DFT results

- Mn2CuGa (P4/mmm), (001) surface: r²SCAN surface formation energy 1.66 J m⁻²
- orthorhombic SrYCuS3 (012) (Pnma, no. 62): r²SCAN surface formation energy 0.71 J m⁻²
- La16Pd15AuSb32 (I-42m), (112) surface: r²SCAN+rVV10 surface formation energy 0.95 J m⁻²
- hexagonal Ca4Au5Ge3 (20-21) (P-6m2, no. 187): r²SCAN (remark: perhaps lowered by a distortion) surface formation energy 0.84 J m⁻²
- monoclinic C6N4 (ethenetetracarbonitrile) (P21/c, no. 14), (012) facet: r²SCAN+D4 surface formation energy 0.13 J m⁻²
- KBa2BiFe4O10 (P63mc), (11-20) surface: r²SCAN surface formation energy 0.72 J m⁻²
- rhombohedral CuZr2N3 (0001) (R3m, no. 160): r²SCAN (remark: may be polar) surface formation energy 1.68 J m⁻²
- Sr3NiPd8 (R3m), (0001) surface: r²SCAN surface formation energy 1.02 J m⁻²
- orthorhombic Hg3STe2 (010) (Imm2, no. 44), 13.4 Å film: PET-MAD-S 1.6 (machine-learned potential) surface formation energy 0.16 J m⁻²
- Ti2MnFe3 (P63/mmc), (10-12) surface: r²SCAN surface formation energy 2.53 J m⁻²
- hexagonal KMo3Te3 (31-40) (P63/m, no. 176): r²SCAN+rVV10 surface formation energy 0.33 J m⁻²
- rock salt lanthanum mononitride (210) (Fm-3m, no. 225), outermost layer LaN, subsurface LaN: r²SCAN surface formation energy 0.85 J m⁻²
- monoclinic AgCd2AlS4 (001) (Cm, no. 8): r²SCAN surface formation energy 0.36 J m⁻²
- tetragonal TaNb2 (001) (I4/mmm, no. 139), 9.8 Å film: HSE (remark: doubtful: it includes the strain energy of another functional's geometry) surface formation energy 2.41 J m⁻²
- rhombohedral Pb2GaTaO6 (11-20) (R3, no. 146): r²SCAN surface formation energy 0.87 J m⁻²
- beta-zinc(II) oxalate (001), outermost layer O, subsurface O and C: r²SCAN surface formation energy 0.24 J m⁻²